Simulation summary

| crystal | space group | theory | remark | bulk modulus B [GPa] |
|---|---|---|---|---|
| Cu1 Mn2 Pd3 | Pmmm | r²SCAN | - | 151 |
| Ag1 As1 S1 | Pnma | PBEsol | - | 58 |
| Pt5 Si3 | Pbam | r²SCAN | - | 190 |
| NaLi3GeO4 | I41/a | r²SCAN | - | 65 |
| Br2 Cl1 Cs3 I3 K3 | Cm | PBEsol | - | 12 |
| Pd5 Sn1 Te2 | I4/mmm | r2SCAN+rVV10 | - | 54 |
| Hf3Al3N | Fd-3m | r²SCAN | - | 153 |
| Cd4 Cl6 O13 Te6 | P-1 | r2SCAN+rVV10 | - | 39 |
| LaPd4Zn | Cmmm | SevenNet-0 (machine-learned potential) | - | 116 |
| Ag4 Al2 Ba3 | C2/m | r²SCAN | - | 34 |
| F6 Li1 Na1 Pb1 | P-31c | r²SCAN | - | 35 |
| TiRh2Zn | Fm-3m | r²SCAN | - | 214 |
| C2 Se1 Sn1 Ti4 | P-6m2 | r²SCAN | - | 154 |
| ordered Mn3Ge0.5Si0.5 | P4/mmm | r²SCAN | - | 139 |
| SrInSiH | P3m1 | MACE-MPA-0 (machine-learned potential) | - | 52 |
| Al1 Cu4 Ti1 | Cmmm | r²SCAN | - | 155 |
| Ge2 La2 Sc1 | Immm | r²SCAN | - | 66 |
| Ba2Ca2Bi3 | Fdd2 | r2SCAN+rVV10 | - | 31 |
| ordered Zn0.2Cd0.2Hg0.6S0.2Te0.8 | Cm | Stillinger-Weber (force field) | - | 48 |
| MnGe2Se4 | C2/m | r2SCAN+rVV10 | - | 31 |
| Ca1 I4 Na4 Te1 | I4/mmm | r²SCAN | - | 21 |
| C5H6S4 | C2/c | r2SCAN+rVV10 | - | 11 |
| N2 Np1 | Fm-3m | r²SCAN | - | 236 |
| Hf1 Rh2 Zn1 | Fm-3m | r²SCAN | - | 201 |
| ordered Sn0.75Ge0.25S2 | C2 | LDA | doubtful: it relaxed to a cell whose proportions differ from the given one's by over 8% | 24 |
| Zr2TiS6 | C2/m | r2SCAN+rVV10 | - | 38 |
| Sr2IrAuAl4 | Amm2 | r²SCAN | - | 60 |
| Co2 In3 Mn1 S8 | R-3m | SevenNet-l3i5 (machine-learned potential) | - | 66 |
| Ge2 Mn1 Pd7 | I4/mmm | r²SCAN | - | 157 |
| Al1 Ge3 Sr2 | Pnma | r²SCAN | - | 48 |
| LiAu3Sn4 | P63mc | r²SCAN | - | 72 |
| Au1 Ni1 Sn2 | Pmmn | PBEsol | - | 99 |